Computed values

## Tl3InBr6 in P21/c
r2SCAN+rVV10 results
volume of the conventional unit cell (Z = 2): 664.8 Å³
volume per atom: 33.24 Å³

## ordered Mn2Pd4Mg0.5Zn0.5Bi in C2/m
HISS results
volume of the conventional unit cell: 534.1 Å³
number of atoms in the cell: 32

## TaW3Mo2 in Cm
r2SCAN results
volume of the conventional unit cell (12 atoms): 194.0 Å³

## Hf2MoO6 in P-1
r2SCAN+U results
volume of the conventional unit cell (9 atoms): 100.6 Å³

## AcP in Fm-3m
r2SCAN results
volume of the conventional unit cell (Z = 4): 251.0 Å³

## ringwoodite (magnesium orthosilicate)
r2SCAN results
volume of the conventional unit cell: 521.9 Å³
number of formula units Z: 8

## molybdenum triselenide in P2_1/m
rVV10 results
volume of the conventional unit cell (8 atoms): 222.3 Å³

## Ca2MgRh2 in Immm
PET-OMat-S (machine-learned potential) results
volume of the conventional unit cell: 218.3 Å³
number of formula units Z: 2